compound, symmetry, theory, energy above hull [meV/atom], cohesive energy [eV/atom], states at Fermi level [per eV per atom], unenhanced Sommerfeld coefficient [mJ/(mol K²)], density [g/cm³], formation energy with spin-orbit coupling [eV/atom]
NiRhSn2, Pmc21, r2SCAN, 46, 4.47, 0.37, 3.48, 9.35, -0.309